With BEEF-vdW, we obtain for a Cl_Te center in B3 MgTe (1 in 16) (remark: doubtful: it includes the strain energy of another functional's geometry) a substitutional energy of 0.64 eV.
Calculations on phosphorus(010)/silver molybdate (110) with r²SCAN+rVV10 yield a work of separation of 0.61 J/m², a shortest interatomic distance across the interface of 2.34 Å and an interface dipole potential of -0.78 eV.
Calculations on SiH3F2NOS in P-1 (at 0.5 GPa) with r²SCAN+rVV10+SOC yield a cell volume per atom of 12.5 Å^3/atom.
With r²SCAN+SOC, we obtain for C14H15BrO4S in P-1 a spin-orbit-induced spin splitting in the valence band of 0.00 meV, a linear-in-k valence-band spin-splitting parameter of 0.00 eV Å, a magnitude of the conduction-band spin splitting of 0.00 meV and a CB spin-splitting coefficient α of 0.00 eV Å.
Calculations on rhombohedral gallium oxide (0001)/cubic germanium telluride (111) with r²SCAN+rVV10 yield a work of separation of 0.82 J/m², a shortest interatomic distance across the interface of 1.92 Å and an interface dipole potential of -0.84 eV.
With r²SCAN, we obtain for TiMo3 in P21/m a Ti 3d PDOS at EF (states/eV/Ti atom) of 0.58 and a Mo 4d PDOS at EF (states/eV/Mo atom) of 0.43.
Calculations on K3Re2NCl10 in I4/mmm with HSE yield a calculated minimum vertical gap between the valence and conduction bands of 2.18 eV.
Calculations on Ti2Ta2Pt in I4/mmm with r²SCAN yield a calculated E_gap of 0.00 eV.
With PBEsol+DMFT, we obtain for a neutral V_Pb center in langasite-type Pb3Mn3P2TeO14 (46-atom cell) (remark: not the ground state) a maximum PM-phase persistent d-shell moment of 4.857 Bohr magnetons and a largest instantaneous d-shell magnetic moment of 4.872 Bohr magnetons.
Calculations on the La-Sc-Mg-In compound LaScMgIn in F-43m with r²SCAN yield a cell volume per atom of 26.6 Å^3/atom.
Calculations on copper tantalum vanadium sulfide (Cu6TaVS8) in P-4m2 (at 600 K) with r²SCAN yield a cubic-to-harmonic force ratio in percent at classical thermal displacements of 27, a percentage contribution of four-phonon processes to the scattering of heat-carrying phonons of 19 and a 100 × κC/(κP + κC) of 6.
With r²SCAN, we obtain for Sc2IrGa in Fm-3m a bulk modulus of 129 GPa.
Calculations on tungsten boride (W4B3) in C2/m with r²SCAN yield a cell volume per atom of 11.5 Å^3/atom.
Calculations on cesium calcium yttrium bromide (CsCaYBr6) in P-31c with r²SCAN+rVV10 yield a linear pressure coefficient of Eg of 40.0 meV/GPa, a calculated band-gap deformation potential dE_g/d ln V of -0.29 eV and a bulk modulus of elasticity of 7.3 GPa.
With r²SCAN, we obtain for the Sc-Mn-In compound Sc2MnIn in P4/mmm a calculated E_gap of 0.00 eV.
Calculations on Ba2PuO2(AsO4)2 in C2/m with r²SCAN+U yield a Ba 5p electron count per atom (filled states) of 5.9, a Ba 5p-band center vs. VBM (occupied states) of -10.14 eV, a Pu 6d electron count per atom (filled states) of 1.6, a Pu 6d-band center vs. VBM (occupied states) of -3.49 eV, a Pu 5f electron count per atom (filled states) of 4.8 and a Pu 5f-band center vs. VBM (occupied states) of -1.65 eV.